We ran r2SCAN on the Y-Fe-In compound Y12Fe2In3 (I4/mmm) and found that its stiffness coefficient c11 is 83.6 GPa, its stiffness coefficient c12 is 28.2 GPa, its stiffness coefficient c13 is 35.0 GPa, its stiffness coefficient c33 is 85.8 GPa, its stiffness coefficient c44 is 39.3 GPa and its stiffness coefficient c66 is 34.0 GPa.
When C4H10K2O12P4Zn2 (P-1) is calculated with r2SCAN+rVV10, the stiffness coefficient c24 is -2.2 GPa, the stiffness coefficient c25 is 0.4 GPa, the stiffness coefficient c26 is -2.4 GPa, the stiffness coefficient c34 is 2.4 GPa, the stiffness coefficient c35 is -5.2 GPa and the stiffness coefficient c36 is -0.9 GPa.
We ran r2SCAN+rVV10 and r2SCAN on ordered CdSe0.5S0.5 (P3m1) and found that its stiffness coefficient c11 is 78.8 GPa, its stiffness coefficient c12 is 50.6 GPa, its stiffness coefficient c13 is 43.7 GPa, its stiffness coefficient c33 is 88.8 GPa, its stiffness coefficient c44 is 12.6 GPa and its stiffness coefficient c14 is -0.9 GPa.
We ran r2SCAN on KC3O4N5 (P2_1/c) and found that its stiffness coefficient c11 is 42.3 GPa, its stiffness coefficient c12 is 14.6 GPa, its stiffness coefficient c13 is 13.7 GPa, its stiffness coefficient c22 is 15.5 GPa, its stiffness coefficient c23 is 7.7 GPa and its stiffness coefficient c33 is 15.1 GPa.
We ran r2SCAN on Zr2Pd (I4/mcm) (remark: elastically unstable) and found that its stiffness coefficient c11 is 165 GPa, its stiffness coefficient c12 is 141 GPa, its stiffness coefficient c13 is 89.2 GPa, its stiffness coefficient c33 is 199 GPa, its stiffness coefficient c44 is 14.1 GPa and its stiffness coefficient c66 is -3.1 GPa.
When the sodium osmium oxide Na3OsO5 (P3_121) is calculated with r2SCAN, the stiffness coefficient c11 is 85.1 GPa, the stiffness coefficient c12 is 35.6 GPa, the stiffness coefficient c13 is 34.1 GPa, the stiffness coefficient c33 is 76.2 GPa, the stiffness coefficient c44 is 24.9 GPa and the stiffness coefficient c14 is 2.8 GPa.
When In2Se2S (I41md) is calculated with r2SCAN+rVV10 and r2SCAN, the stiffness coefficient c11 is 49.4 GPa, the stiffness coefficient c12 is 10.1 GPa, the stiffness coefficient c13 is 7.8 GPa, the stiffness coefficient c33 is 33.0 GPa, the stiffness coefficient c44 is 11.8 GPa and the stiffness coefficient c66 is 0.7 GPa.
We ran r2SCAN+U on Mg4MnO5 (C2/m) and found that its stiffness coefficient c11 is 345 GPa, its stiffness coefficient c12 is 66.5 GPa, its stiffness coefficient c13 is 86.4 GPa, its stiffness coefficient c22 is 327 GPa, its stiffness coefficient c23 is 94.2 GPa and its stiffness coefficient c33 is 314 GPa.